First-principles data

formula; method; remark; result
film of CuAu-I-type MnPt (001) on B2 LiTl (100); r2SCAN+rVV10; -; "interfacial work of separation 2.64 J m⁻²; shortest interatomic distance across the interface 2.48 Å; ΔΦ (MnPt relative to LiTl) 2.27 eV"
P-6m2 ZrTe(10-11) on P63/mmc InSe(0001); r2SCAN+rVV10; this method failed a lab check: work of separation; interfacial work of separation 1.30 J m⁻²
film of cubic AlAs (110) on monoclinic Ga2O3 (100); r2SCAN+rVV10; -; "interfacial work of separation 0.83 J m⁻²; shortest interatomic distance across the interface 1.82 Å; dipole-induced potential shift at the interface 0.58 eV"
film of Cu3Au-type VIr3 (111) on cubic PdCu3 (111); r2SCAN+rVV10; -; "interfacial work of separation 4.35 J m⁻²; shortest interatomic distance across the interface 2.63 Å; ΔΦ (VIr3 relative to PdCu3) 0.65 eV"
film of trigonal ThCu2P2 (0001) on cubic YN (100); r2SCAN+rVV10; -; "interfacial work of separation 1.57 J m⁻²; shortest interatomic distance across the interface 1.96 Å; dipole-induced potential shift at the interface 1.35 eV"
R-3m KYS2(0001) on Pm-3m BaSnO3(100), fit 3; r2SCAN+rVV10; -; "interfacial work of separation 0.705 J m⁻²; shortest interatomic distance across the interface 2.70 Å; dipole-induced potential shift at the interface -2.41 eV"
Os (0001)/TaN-terminated Ta2N (−12−11); r2SCAN+rVV10; -; "interfacial work of separation 5.12 J m⁻²; min(W_sep, 2γ_metal) 5.12 J m⁻²; θ_c 66 deg; equilibrium interfacial distance d_0 2.18 Å"
film of B3 BeTe (110) on tetragonal Ba2ZrO4 (001); r2SCAN+rVV10; -; "interfacial work of separation 0.713 J m⁻²; shortest interatomic distance across the interface 1.46 Å; dipole-induced potential shift at the interface 2.67 eV"
film of orthorhombic Ag2SO4 (001) on orthorhombic Tl2BeF4 (100); r2SCAN+rVV10; -; "interfacial work of separation 0.48 J m⁻²; shortest interatomic distance across the interface 2.35 Å; dipole-induced potential shift at the interface 0.98 eV"
film of tetragonal WO3 (001) on orthorhombic antiperovskite Ba3GeO (010); r2SCAN+rVV10; -; "interfacial work of separation 2.08 J m⁻²; shortest interatomic distance across the interface 1.99 Å; dipole-induced potential shift at the interface 4.06 eV"
film of orthorhombic PtSi (100) on rock-salt NbN (100); r2SCAN+rVV10; -; "interfacial work of separation 2.45 J m⁻²; shortest interatomic distance across the interface 1.82 Å; ΔΦ (PtSi relative to NbN) 2.14 eV"
Nb(110) on YAlO3(001) (orthorhombic perovskite structure); r2SCAN+rVV10; this method failed a lab check: a work of adhesion's change between two substrates; "interfacial work of separation 2.05 J m⁻²; min(W_sep, 2γ_metal) 2.05 J m⁻²; θ_c 99.9 deg"
P4/mbm Ta3B2(100) on Fm-3m HoAs(100); r2SCAN+rVV10; -; "interfacial work of separation 2.23 J m⁻²; shortest interatomic distance across the interface 2.62 Å; ΔΦ (Ta3B2 relative to HoAs) 0.28 eV"
film of cubic FeNi3 (111) on tetragonal TeO2 (101); r2SCAN+rVV10; this method failed a lab check: work of separation; interfacial work of separation 1.48 J m⁻²
I4/mmm TiH2(101) on P4/mcc NbTe4(110), fit 3; r2SCAN+rVV10; -; "interfacial work of separation 0.774 J m⁻²; shortest interatomic distance across the interface 2.42 Å; ΔΦ (TiH2 relative to NbTe4) 0.108 eV"
film of triclinic Te3SeO8 (001) on monoclinic PrCuS2 (001); r2SCAN+rVV10; -; "interfacial work of separation 0.45 J m⁻²; shortest interatomic distance across the interface 2.42 Å; dipole-induced potential shift at the interface -0.87 eV"
film of cubic Laves phase NdMg2 (111) on cubic BAs (111)B, coincidence cell 2; r2SCAN+rVV10; this method failed a lab check: work of separation; interfacial work of separation 2.53 J m⁻²
I4122 CdAs2(100) on P63/mmc WS2(0001); r2SCAN+rVV10; -; "interfacial work of separation 0.288 J m⁻²; shortest interatomic distance across the interface 2.82 Å; dipole-induced potential shift at the interface 0.0791 eV"
film of cubic PbTe (100) on hexagonal CdSe (11-20); r2SCAN+rVV10; -; "interfacial work of separation 0.309 J m⁻²; shortest interatomic distance across the interface 2.99 Å; dipole-induced potential shift at the interface -0.430 eV"
film of cubic AlAs (100) on trigonal Te (10-10); r2SCAN+rVV10; -; "interfacial work of separation 1.19 J m⁻²; shortest interatomic distance across the interface 2.59 Å; dipole-induced potential shift at the interface 1.07 eV"
Cu (001)/Al-terminated Ti3AlC2 (0001); r2SCAN+rVV10; -; "interfacial work of separation 3.41 J m⁻²; min(W_sep, 2γ_metal) 3.41 J m⁻²; θ_c 46.6 deg; equilibrium interfacial distance d_0 1.86 Å"
Pnma Cr3C(001) on P21/m MoTe2(001); r2SCAN+rVV10; -; "interfacial work of separation 1.97 J m⁻²; shortest interatomic distance across the interface 2.53 Å; ΔΦ (Cr3C relative to MoTe2) -0.270 eV"
film of fcc Ni (100) on cubic LaRh2 (100); r2SCAN+rVV10; -; "interfacial work of separation 3.58 J m⁻²; shortest interatomic distance across the interface 2.45 Å; ΔΦ (Ni relative to LaRh2) 1.16 eV"
film of cubic V3Sb (110) on fcc Cu (110), coincidence cell 3; r2SCAN+rVV10; -; "interfacial work of separation 4.21 J m⁻²; shortest interatomic distance across the interface 2.30 Å; ΔΦ (V3Sb relative to Cu) -0.694 eV"